{"compound": "AgAsLi₂S₄", "space_group": "I4̄", "system": "light: 520, lifetime: 1, gap: HSE06, bands: semilocal, shift: -0.45", "method": "a photovoltaic cell's simulation (drift-diffusion from r2SCAN and HSE06, with an input set by hand)", "remark": "with an input set by hand", "cell efficiency under the laser at 520 nm [%]": 35.9, "open-circuit voltage under the laser at 520 nm [V]": 1.60, "short-circuit current per watt under the laser at 520 nm [mA/W]": 340, "fill factor under the laser at 520 nm [%]": 66}